First-principles data

Ba2OPo (space group P4/nmm)
functional: HSE06 hybrid DFT
unit cell volume (Z = 2): 265.8 Å³

Cd3Ge5Cl16 (space group Cm)
functional: r2SCAN+rVV10
unit cell volume (48 atoms): 1314 Å³

RbFrTe (space group Pnma)
functional: r2SCAN+rVV10
unit cell volume (Z = 4): 584.4 Å³
volume per atom: 48.70 Å³

NiAl5 (space group C2/m)
functional: optB86b-vdW
unit cell volume (Z = 2): 177.8 Å³

AcTaO4 (space group Cmc21)
functional: r2SCANh
unit cell volume (Z = 4): 339.8 Å³

ordered Sc0.25In0.5Al0.25N (space group Pmm2)
functional: r2SCAN+D3(BJ)-ATM
unit cell volume (8 atoms): 89.77 Å³

Sn4S3Se (space group Cmmm)
functional: DFT (PBEsol)
unit cell volume: 388.6 Å³
number of formula units Z: 2
volume per atom: 24.29 Å³

chalcopyrite MgSiAs2 (space group I-42d)
functional: r2SCAN meta-GGA
unit cell volume: 373.9 Å³
number of atoms in the cell: 16

YPtAl2 (space group Cmcm)
functional: r2SCAN meta-GGA
unit cell volume: 304.0 Å³
number of atoms in the cell: 16
volume per atom: 19.00 Å³

Bi2Ga2Cd (space group Cmmm)
functional: PBE+D3(BJ)
unit cell volume (10 atoms): 261.6 Å³
volume per atom: 26.16 Å³

InSeF (space group P6_3mc)
functional: SCAN
unit cell volume (6 atoms): 113.0 Å³

FeAg3F7 (space group Cm)
functional: r2SCAN+U
unit cell volume (22 atoms): 301.4 Å³
volume per atom: 13.70 Å³

SnPd4Mg5 (space group P4/mmm)
functional: r2SCAN meta-GGA
unit cell volume: 172.9 Å³
number of formula units Z: 1

Zn3PdBa (space group Pm-3m)
functional: r2SCAN meta-GGA
unit cell volume: 117.0 Å³
number of formula units Z: 1

SnHgAg2STe3 (space group Cm)
functional: PET-OMat-S (machine-learned potential)
unit cell volume (16 atoms): 517.1 Å³

ZrSi3C2Ge2 (space group Pm)
functional: DFT (PBE)
unit cell volume (Z = 1): 123.2 Å³
volume per atom: 15.40 Å³